compound	space group	case	functional	remark	magnetic moment [μB/atom]
monoclinic Na2FeRuO6	#14	-	r2SCAN+U	-	0.4
tetragonal HfTiAg	#129	-	r2SCAN	-	0.0
monoclinic Ca2Fe9O13	#12	-	r2SCAN+U	-	0.0
hexagonal Ti2RhPtAl2	#187	-	r2SCAN	-	0.1
Ti2CoNiRh2Al2	P-4m2	-	r2SCAN	-	0.0
TlCrAsO6	C2	-	r2SCAN	-	0.2
hexagonal Sr4CoN3	#187	-	r2SCAN	the magnetic order is undecided	0.0
tetragonal ZrPt2Cu	#123	-	r2SCAN	-	0.0
tetragonal AgMn2SbTe4	#121	using the AgCu2SbTe4 cell parameters	r2SCAN	-	1.2
rhombohedral Cs4La3NpS8	#166	-	r2SCAN+rVV10	-	0.2
tetragonal TlAlTe2	#122	-	HSE06+D3	-	0.0
rhombohedral Sr2Am(PO4)2	#166	-	r2SCAN	-	0.5
triclinic Ta3CrMo2Co3Pt3	#2	-	LDA	-	0.0
cubic PdBi2	#205	-	r2SCAN+rVV10	-	0.0
monoclinic Mg2CrTaN4	#10	-	r2SCAN	-	0.0
monoclinic CsRu(SO4)2	#12	-	r2SCAN	-	0.0
cubic NiIn2	#225	using the AuIn2 cell parameters	LDA	-	0.0
tetragonal BaYCuCoO5	#99	-	r2SCAN+U	-	0.0
cubic Co2HfGe	#225	-	r2SCAN	-	0.5
Ba11Sr4	P42/mnm	-	r2SCAN	-	0.0
trigonal Ba3YRh2O9	#164	-	r2SCAN	-	0.2
hexagonal UIr3B2	#191	uniaxial [0001] strain of +1%	r2SCAN	-	0.3
tetragonal Sc2MnAuC	#123	-	r2SCAN	-	0.0
FeCo5Al4	P4/mmm	-	r2SCAN	-	0.6
trigonal PtAlCrSe4	#164	-	r2SCAN+rVV10	the magnetic order is undecided	0.4
gaudefroyite (Ca4Mn3O3(BO3)3(CO3))	-	-	r2SCAN+U	-	0.5
triclinic Mg2MnNbO6	#1	-	r2SCAN+U	-	0.0
trigonal FeAsO4 (ferric arsenate)	#152	-	r2SCAN+U	-	0.0
monoclinic KEuSiS4	#4	-	revPBE+D3	-	0.9
monoclinic Cs3AgAu2As2	#12	-	r2SCAN+rVV10	-	0.0
Lu4O5	C2	-	r2SCAN	-	0.0
Na3Y2MnS6	C2/m	-	r2SCAN	-	0.3